Calculated properties

PtSe4Sn in P2/m was studied in HSE06 with spin–orbit coupling, where its intrinsic Seebeck coefficient along the direction of highest electrical conductivity at 600 K equals 250 μV K⁻¹, its intrinsic Seebeck coefficient along the direction of highest electrical conductivity at 900 K equals 148 μV K⁻¹, its thermoelectric power of the undoped crystal along its second-best conducting axis at 600 K equals -276 μV K⁻¹, its thermoelectric power of the undoped crystal along its second-best conducting axis at 900 K equals -263 μV K⁻¹, its S (undoped, third-best conducting axis, 600 K) equals -13 μV K⁻¹ and its S (undoped, third-best conducting axis, 900 K) equals 41 μV K⁻¹.